formula; space group; case; method; surface ionization energy [eV]
IrO9V3; C2/c; (0 0 1)-oriented surface, a half layer of IrO termination above O, from the bulk band edges; HSE06; 6.8
Ba3MnO9Sb2; C2/c; (1 1 0)-oriented surface, a half layer of Ba2Mn2 termination above O, from the bulk band edges; HSE06; 3.8
Hf2N2S; Immm; (1 0 1)-oriented surface, Hf termination above N, from the bulk band edges; r2SCAN; 4.1
BaCoO5Y2; Pnma; (1 0 0)-oriented surface, 2 O termination above Y, from the bulk band edges; HSE06; 4.7